With DFT-r2SCAN, we obtain for Al4Ga2Hf3 (C2/m) an imaginary dielectric function ε_2 (interband only) at 3 eV of 19 and an imaginary dielectric function ε_2 (interband only) at 5 eV of 11.
Calculations on NbW6Mo (P4/mmm) with DFT-r2SCAN yield an imaginary dielectric function ε_2 (interband only) at 3 eV of 21 and an imaginary dielectric function ε_2 (interband only) at 5 eV of 24.